According to G0W0@r2SCAN, Li3Ti3V5Co8Si8 (Pmm2) (start: r²SCAN) has a smallest direct quasiparticle gap from G0W0 on top of r2SCAN of 1.01 eV.
According to G0W0@r2SCAN, Nd2Sn2O7 (Fd-3m) (remark: 4f levels left out) has a smallest direct quasiparticle gap from G0W0 on top of r2SCAN of 4.99 eV and a r2SCAN-based G0W0 direct–fundamental gap difference of 0.00 eV. Experiment gives it a band gap of 3.5 eV (pyrochlore).
At the G0W0@r2SCAN level, TaNb2O7F (Cmmm) (start: r²SCAN) shows a smallest direct quasiparticle gap from G0W0 on top of r2SCAN of 4.11 eV and a r2SCAN-based G0W0 direct–fundamental gap difference of 0.73 eV.
At the G0W0@r2SCAN level, K3TlSc2S6 (C2/m) shows a smallest direct quasiparticle gap from G0W0 on top of r2SCAN of 2.65 eV and a r2SCAN-based G0W0 direct–fundamental gap difference of 0.17 eV.